Calculated properties

DFT-PBEsol run on cubic USb (Pm-3m) finished: cell volume V = 49.28 Å³, number of formula units Z = 1
r2SCAN+rVV10 run on monoclinic AuSbTe (C2/m) finished: cell volume V (12 atoms) = 325.1 Å³
DFT-r2SCAN run on hexagonal AlBC (P-6m2) finished: cell volume V (3 atoms) = 28.74 Å³
DFT-PBEsol run on α-ThSi2-type LaSi2 finished: cell volume V (Z = 4) = 252.5 Å³, volume per atom = 21.04 Å³
DFT-r2SCAN run on Dy3Cd5 (Cmmm) finished: cell volume V (Z = 2) = 391.2 Å³
DFT-r2SCAN run on monoclinic K2UOs3O12 (C2) finished: cell volume V = 554.4 Å³, number of formula units Z = 2, volume per atom = 15.40 Å³
DFT-r2SCAN run on PbSnSSe (Pmm2) finished: cell volume V (Z = 1) = 111.2 Å³
DFT-r2SCAN run on tetragonal BaCa3Mg4P4H4 (I4mm) finished: cell volume V = 598.7 Å³, number of atoms in the cell = 32
DFT-r2SCAN run on 3R-CuInO2 finished: cell volume V (hexagonal axes) = 164.0 Å³, number of formula units Z = 3
DFT-r2SCAN run on orthorhombic Mn2FeSb (Cmcm) finished: cell volume V = 248.0 Å³, number of formula units Z = 4
DFT-PBEsol run on cubic Ti2CoPb (F-43m) finished: cell volume V (16 atoms) = 256.4 Å³, volume per atom = 16.03 Å³
DFT-r2SCAN run on trigonal Fe2AlSe4 (P-3m1) finished: cell volume V = 161.2 Å³, number of atoms in the cell = 7